Crystal  Space group  Case  Functional  Half the trace of the surface stress tensor (tensile positive) [N/m]
MnNi4  I4/m  (110) surface plane, a half layer of Mn termination above Ni  r²SCAN  2.1